{"compound": "Ca3YZn4", "space_group": "No. 123", "system": "compare: mixture", "method": "LDA against the same mixture relaxed again", "energy in LDA above the mixture of its competing phases [meV per atom]": 13}